DFT results

Task: estimate the r²SCAN result for Ni3Mg2Si(01-12) surface [R-3m] (terminated by a half layer of NiSi, with Mg beneath).
Answer: outward relaxation of surface Ni atoms relative to the slab center -0.12 Å and outward relaxation of surface Si atoms relative to the slab center -0.11 Å

Q: What does r²SCAN give for modified-fluorite RuO2(110) surface (O-terminated, with Ru2O2 beneath)?
A: The outward relaxation of surface O atoms relative to the slab center is 0.04 Å.

Task: estimate the r²SCAN result for SrGeOSe2(011) surface [P212121] (Sr-terminated, with Se beneath).
Answer: outward relaxation of surface Sr atoms relative to the slab center -0.30 Å

Task: estimate the r²SCAN result for Ti6Ge5(010) surface [Ibam] (terminated by a half layer of Ge, with Ti beneath).
Answer: outward relaxation of surface Ge atoms relative to the slab center -0.44 Å

Q: What does r²SCAN give for InPt2Sc(100) surface [Fm-3m] (terminated by a half layer of Pt, with ScIn beneath)?
A: The outward relaxation of surface Pt atoms relative to the slab center is -0.23 Å.

Q: What does r²SCAN give for Ga9Pd2Yb3(011) surface [Immm] (terminated by a half layer of Ga, with Ga and Pd beneath)?
A: The outward relaxation of surface Ga atoms relative to the slab center is -0.28 Å.

Task: estimate the r2SCAN+U result for the (110) surface of Sr2MnSi2O7 [P-421m] (ending in half a plane of Mn over 2 O).
Answer: outward relaxation of surface Mn atoms relative to the slab center -0.53 Å

Task: estimate the r²SCAN result for triclinic WCuO4(101) surface [P-1] (O-terminated, with O beneath).
Answer: outward relaxation of surface O atoms relative to the slab center 0.01 Å

Task: estimate the r²SCAN result for 1T-VLiS2(0001) surface (terminated by a half layer of Li, with S beneath).
Answer: outward relaxation of surface Li atoms relative to the slab center -0.43 Å

Q: What does r²SCAN give for the (0001) surface of Na2Mg(CO3)2 [R-3] (ending in Na over CO3)?
A: The outward relaxation of surface Na atoms relative to the slab center is -0.43 Å.

Q: What does r²SCAN give for Ni3CoSi8(100) surface [Pm-3m] (terminated by a half layer of Ni, with 4 Si beneath)?
A: The outward relaxation of surface Ni atoms relative to the slab center is -0.32 Å.

Q: What does r²SCAN give for La2N2Se(001) surface [C2/c] (terminated by a half layer of Se, with La beneath)?
A: The outward relaxation of surface Se atoms relative to the slab center is 0.00 Å.

Task: estimate the r²SCAN result for AuGd(001) surface [Cmcm] (AuGd-terminated, with AuGd beneath).
Answer: outward relaxation of surface Gd atoms relative to the slab center -0.07 Å and outward relaxation of surface Au atoms relative to the slab center -0.09 Å

Task: estimate the r²SCAN result for CdNi4Pr(100) surface [F-43m] (terminated by a half layer of Cd, with 2 Ni beneath).
Answer: outward relaxation of surface Cd atoms relative to the slab center -0.12 Å

Task: estimate the r²SCAN result for the (110) surface of Heusler Au2ZrIn [Fm-3m] (ending in Au2ZrIn over Au2ZrIn).
Answer: outward relaxation of surface Au atoms relative to the slab center 0.04 Å, outward relaxation of surface Zr atoms relative to the slab center -0.18 Å and outward relaxation of surface In atoms relative to the slab center 0.23 Å

Q: What does r²SCAN give for VTbB4(010) surface [Pbam] (terminated by 2 B, with Tb beneath)?
A: The outward relaxation of surface B atoms relative to the slab center is -0.14 Å.